Computed values

rhombohedral GeTe(11-20) with an orthorhombic GeS(001) overlayer / r2SCAN+rVV10 with HSE06 band edges / conduction band lineup (GeS measured from GeTe) 0.66 eV